* Nb₃AsP₆O₂₄ (R3, #146): r2SCAN meta-GGA heat capacity C_v at 50 K 95 J/(mol K), heat capacity C_v at 100 K 228 J/(mol K), heat capacity C_v at 200 K 425 J/(mol K), heat capacity C_v at 298 K 551 J/(mol K), heat capacity C_v at 600 K 731 J/(mol K), heat capacity C_v at 1000 K 799 J/(mol K)